With HSE06 with spin–orbit coupling, we obtain for tetragonal Be2GeP4Si (#82) a S_a (undoped, 900 K) of 74 uV/K and an undoped c-axis Seebeck coefficient at 900 K of 223 uV/K.
With HSE06 with spin–orbit coupling, we obtain for trigonal Ag3O (#162) a S_a (undoped, 300 K) of -88 uV/K, a S_a (undoped, 600 K) of -69 uV/K, a S_a (undoped, 900 K) of -56 uV/K, an undoped c-axis Seebeck coefficient at room temperature of -151 uV/K, an undoped c-axis Seebeck coefficient at 600 K of -136 uV/K and an undoped c-axis Seebeck coefficient at 900 K of -128 uV/K.
Calculations on monoclinic BaSb3 (#12) with r2SCAN with spin–orbit coupling (remark: The undoped crystal's own electrons and holes change the coefficient by 10 μV/K or more up to 10²⁰ per cm³ at 300 K, up to 10²⁰ at 600 K and up to 10²¹ at 900 K, and the second set's often at heavier doping and lower temperature too. Those values, of which some even have their sign reversed, hang on the overlap, and on giving electrons and holes the same relaxation time. r2SCAN can close a real gap. HSE06 gives these bands no gap) yield an undoped thermopower at room temperature with ∇T along the direction of best electrical conduction of 4 uV/K, an undoped thermopower at 600 K with ∇T along the direction of best electrical conduction of 5 uV/K, an undoped thermopower at 900 K with ∇T along the direction of best electrical conduction of 1 uV/K, an intrinsic thermopower along the second most conductive direction at room temperature of 0 uV/K, an intrinsic thermopower along the second most conductive direction at 600 K of -8 uV/K and an intrinsic thermopower along the second most conductive direction at 900 K of -21 uV/K.
With HSE06 with spin–orbit coupling, we obtain for arsenopyrite-type cobalt diantimonide a S (undoped, third-best conducting axis, 300 K) of 35 uV/K, a S (undoped, third-best conducting axis, 600 K) of 52 uV/K and a S (undoped, third-best conducting axis, 900 K) of 62 uV/K.